DFT results

DFT-HSE06 run on SrSnF₆ (R3̄, #148), neutral vacant F site (Va(F)), supercell of 32 atoms finished: theoretical largest E_g near the Fermi energy = 3.881 eV, theoretical energy of the lowest unoccupied state relative to the highest occupied state = 1.972 eV, total spin magnetic moment of the cell = 1 μB
DFT-HSE06 run on Ge₂As₂Te₅ (P3̄m1, #164) finished: theoretical largest E_g near the Fermi energy = 0.518 eV, theoretical energy of the lowest unoccupied state relative to the highest occupied state = 0.518 eV
DFT-HSE06 run on Ge₂Si (P1, #1), Ge-site Bi (Bi(Ge)) (site 2 of 8), site fraction 1/16 finished: theoretical largest E_g near the Fermi energy = 0.385 eV, theoretical energy of the lowest unoccupied state relative to the highest occupied state = 0.000 eV
evGW@r²SCAN run on InAl₃As₂Sb₂ (Cm, #8), In-site Ga (Ga(In)), site fraction 1/4 finished: theoretical largest E_g near the Fermi energy = 1.332 eV, theoretical energy of the lowest unoccupied state relative to the highest occupied state = 1.332 eV